We ran r2SCAN meta-GGA on tetragonal YRu₂Ge₂ in #139 and found that its lowest q = 0 optical phonon frequency ν_opt (minus sign if imaginary) is 108.6 cm^-1, its phonon-limited in-plane resistivity ρab at 300 K is 26.62 μΩ-cm, its phonon-induced electrical resistivity in the c direction at 300 K is 13.76 μΩ-cm, its total EPC strength λ is 0.301 and its electron mean free path (EMFP) at 300 K is 7.834 nm.
When orthorhombic AuAgIn₃Sn in #25 (at 1.5 GPa) is calculated with HSE06 hybrid DFT, the lowest q = 0 optical phonon frequency ν_opt (minus sign if imaginary) is 49.89 cm^-1.
We ran DFT (PBEsol) on D1a WNi₄ (under uniaxial strain of +1% in the [100] direction) and found that its lowest q = 0 optical phonon frequency ν_opt (minus sign if imaginary) is 180.6 cm^-1.
When Tl3In2Cl2Br3 in Cm (+1.2% biaxial strain in the (001) plane) is calculated with DFT (PBEsol), the lowest q = 0 optical phonon frequency ν_opt (minus sign if imaginary) is 26.13 cm^-1.